Ba1 In1 P1, (100) thin film, about 8 Å thick (on the ordered crystal's own axes), with Sr for the outermost Ba
functional: WC
remark: doubtful
electron work function: 3.34 eV

CoNi7Si8 (space group P-1), neutral Si vacancy, site 2i at 0.32 0.24 0.88, Si-rich
functional: r2SCAN meta-GGA
formation energy: 1.92 eV

Ta2Te3(20-1)/CdBr2(0001) [4H polytype] junction
functional: r2SCAN+rVV10
remark: this method failed a lab check: work of separation
work of separation W_sep: 0.214 J/m2

B38 Ba1 N38 (space group P-1, #2)
functional: r2SCAN+rVV10
largest atomic magnetic moment: 0.23 Bohr magnetons
saturation magnetization: 0.00 T
energy advantage of parallel spin alignment over the best alternative arrangement: -17 meV per magnetic atom

F11 Hf2 Na1 V1 (space group C2/m, #12)
functional: r2SCAN+U
me*[001]: 2.2 m_0

NdGaO3(001)/MgS(100) junction
functional: r2SCAN+rVV10
work of separation W_sep: 0.95 J/m2
closest atomic contact across the interface: 2.04 Å
interface dipole: -0.04 eV

monoclinic lithium stannate
functional: r2SCAN meta-GGA
average electronic contribution to the dielectric constant: 3.40
⟨ε_static⟩: 17.5
average polar phonon energy: 70 meV
mean phonon frequency: 44 meV

B6 Ir9 Y2 (space group P6/mmm, #191)
functional: r2SCAN meta-GGA
distance between the nearest iridium and boron atoms: 2.15 Å
distance between the nearest yttrium and iridium atoms: 3.03 Å

Ag5 Au1 Cl12 (space group P-1, #2)
functional: r2SCAN+rVV10
formation energy relative to the convex hull: 20 meV atom⁻¹
E_coh per atom: 2.52 eV/atom
calculated density: 4.42 g cm⁻³
ΔHf (incl. SOC): -0.558 eV/atom

Hf1 O1 Si1 (space group P4/nmm, #129), (101) face
functional: r2SCAN meta-GGA
remark: on (101), N next to Hf, H to Si
dissociative chemisorption energy of NH3 with fragments on neighbouring sites at the r²SCAN level: -0.83 eV

Cmcm TiSi2(010) on P63/mmc Ho(10-10)
functional: r2SCAN+rVV10
work of separation W_sep: 3.94 J/m2
closest atomic contact across the interface: 2.81 Å
work function of TiSi2 minus that of Ho: 1.76 eV

PtGeO4 (space group C2/m)
functional: r2SCAN+rVV10
theoretical minimum direct band gap: 2.33 eV
theoretical fundamental gap including spin–orbit effects: 2.26 eV

Ge1 Sn3 Te4 (space group P2/c, #13), -1.5% uniaxial strain along [001]
functional: HSE06 hybrid DFT
theoretical energy band gap: 0.25 eV

Hf3 Ru4 Zn1 (space group P4/mmm, #123)
functional: r2SCAN meta-GGA
electric field gradient Vzz at Zn: -0.56 ×10²¹ V/m²
asymmetry parameter of the electric field gradient at Zn: 0.00
abs(CQ) for Zn: 1.65 MHz
Zn NQR frequency ν_NQR (highest line): 0.496 MHz

Al1 In3 O6 (space group R-3, #148)
functional: HSE06 hybrid DFT
ion-clamped dielectric constant: 3.80
index of refraction: 1.95
optical birefringence: 0.024
below-gap reflectance: 0.103
electronic polarizability αe: 13.6 Å³ per formula unit

Ba2 In1 Sb1 Se5 (space group Cmc21, #36)
functional: HSE06, corrected for spin-orbit coupling
ΔHf: -1.32 eV/atom